DFT results

Ag2Sc2USe6 (space group C2/m, no. 12) | r²SCAN+rVV10 | CBM effective mass 4.10 m_0
CuAu6Ga (space group I4/mmm) | r²SCAN | ΔEf -0.1 eV atom⁻¹
SrZrPt (space group P4/nmm) | r²SCAN | free-carrier plasma energy without interband screening 3.55 eV | smallest principal Drude plasma energy ħω_p 1.35 eV | energy of the lowest plasmon mode 11.07 eV | quasi-static Q_LSPR (−ε1/ε2) at 633 nm 0.04 | percentage of solar radiation absorbed by an opaque slab 54 % | luminous transmittance T_lum for a 10 nm thin film 40 %
NaRh2O4 (010) surface (space group Pmmn, no. 59) | r²SCAN | work function 2.4 eV
NaSn(HPO4)F (space group Pnma) | r²SCAN+rVV10 (remark: has imaginary modes; without LO-TO splitting) | highest optical phonon frequency at Γ 3445 cm⁻¹
BaSrMnSe3 (space group Pnma, no. 62) | r²SCAN | Néel transition temperature 27 K | mean-field estimate of the ordering temperature 149 K | Weiss constant θ -191 K
pentaniobium trisilicide (space group I4/mcm, no. 140) | r²SCAN | bulk modulus B 205 GPa
Sr2IrN (space group P4/mmm, no. 123) | r²SCAN+rVV10 | ΔEf -0.6 eV atom⁻¹